First-principles data

Task: estimate the r2SCAN, harmonic, at constant volume result for HfAsTe (space group Immm).
Answer: harmonic heat capacity CV at 298 K (r2SCAN) 71.7 J/(mol K)

Q: What does DFT-r2SCAN give for Cr5Rh (space group P4/mmm)?
A: The formation energy relative to the convex hull is 79 meV per atom, the atomisation energy per atom is 3.78 eV/atom, the DOS at the Fermi level is 0.69 per eV per atom, the bare electronic specific heat coefficient γ is 9.72 mJ/(mol K²) and the theoretical density is 7.59 g/cm^3.

Task: estimate the DFT-r2SCAN result for CaB₄S₇ (space group Pmn2₁).
Answer: phonon entropy Sph(50 K) 13 J/(mol K), phonon entropy Sph(100 K) 52 J/(mol K), phonon entropy Sph(200 K) 140 J/(mol K), phonon entropy Sph(298 K) 218 J/(mol K), phonon entropy Sph(600 K) 394 J/(mol K) and phonon entropy Sph(1000 K) 538 J/(mol K)

Q: What does DFT-r2SCAN give for HfSnSi₂O₈ (space group Cmmm)?
A: The lowest ω_opt(Γ) (< 0 if imaginary) is 96.89 cm^-1, the directionally averaged linear coefficient of thermal expansion (CTE) at 300 K is 4.190 ×10⁻⁶ K⁻¹, the average Grüneisen parameter at 300 K is 1.172, the Cp(300 K) is 204.2 J/(mol K) and the absolute entropy at 298.15 K is 168.0 J/(mol K).

Q: What does DFT-r2SCAN give for Ca3YPt8 (space group R3m)?
A: The formation energy relative to the convex hull is 14 meV per atom, the atomisation energy per atom is 5.71 eV/atom, the DOS at the Fermi level is 0.87 per eV per atom, the bare electronic specific heat coefficient γ is 24.7 mJ/(mol K²), the theoretical density is 13.12 g/cm^3 and the heat of formation with spin-orbit effects included is -1.040 eV/atom.

Q: What does PBEsol+DMFT give for intermetallic Hf₂VPt (space group Fm-3m)?
A: The electronic specific heat coefficient is 29.636 mJ/(mol K²).

Task: estimate the DFT-r2SCAN result for terbium nickel silicide (TbNi₄Si) (space group Cmmm).
Answer: molar heat capacity at constant volume at 50 K 32.4 J/(mol K), molar heat capacity at constant volume at 100 K 82.8 J/(mol K), molar heat capacity at constant volume at 200 K 124.8 J/(mol K), molar heat capacity at constant volume at 298 K 137.4 J/(mol K), molar heat capacity at constant volume at 600 K 146.4 J/(mol K) and molar heat capacity at constant volume at 1000 K 148.2 J/(mol K)

Task: estimate the DFT-r2SCAN result for titanium molybdenum phosphide (TiMoP₂) (space group P-3m1).
Answer: formation energy relative to the convex hull 92 meV per atom, atomisation energy per atom 5.19 eV/atom, DOS at the Fermi level 0.45 per eV per atom, bare electronic specific heat coefficient γ 4.24 mJ/(mol K²) and theoretical density 5.78 g/cm^3

Q: What does PBEsol+DMFT give for intermetallic Pd₂Ni₃In₂ (space group C2/m) (sheared by +4.5% between the [100] and [010] axes)?
A: The electronic specific heat coefficient is 18.543 mJ/(mol K²).

Q: What does DFT-r2SCAN give for Ta3Mo (space group Cmmm)?
A: The formation energy relative to the convex hull is 30 meV per atom, the atomisation energy per atom is 7.47 eV/atom, the DOS at the Fermi level is 0.96 per eV per atom, the bare electronic specific heat coefficient γ is 9.08 mJ/(mol K²), the theoretical density is 15.28 g/cm^3 and the heat of formation with spin-orbit effects included is -0.099 eV/atom.

Q: What does DFT-r2SCAN give for intermetallic NiGa₃ (space group Pnma)?
A: The formation energy relative to the convex hull is 70 meV per atom, the atomisation energy per atom is 3.50 eV/atom, the DOS at the Fermi level is 0.28 per eV per atom, the bare electronic specific heat coefficient γ is 2.64 mJ/(mol K²) and the theoretical density is 7.59 g/cm^3.

Task: estimate the PBEsol+DMFT result for the (001) surface of NbAu2 (space group Cmcm) (4.8 Å film).
Answer: electronic specific heat coefficient 3.357 mJ/(mol K²)

Task: estimate the PBEsol+DMFT result for Nb4C5 (space group I4/m).
Answer: electronic specific heat coefficient 7.947 mJ/(mol K²)

Q: What does PBEsol+DMFT give for HfZrV2Se8 (space group P2/m) (at 1 GPa)?
A: The electronic specific heat coefficient is 52.14 mJ/(mol K²).

Q: What does PBEsol+DMFT give for a thin (100)-oriented layer of NiYSiN (≈7-Å-thick layer with the outermost Ni substituted by Fe, indices in the ordered crystal's lattice basis)?
A: The electronic specific heat coefficient is 26.664 mJ/(mol K²).

Task: estimate the DFT-r2SCAN result for intermetallic BaCaZn₃ (space group Cmcm).
Answer: formation energy relative to the convex hull 64 meV per atom, atomisation energy per atom 1.91 eV/atom, DOS at the Fermi level 0.80 per eV per atom, bare electronic specific heat coefficient γ 9.40 mJ/(mol K²) and theoretical density 4.50 g/cm^3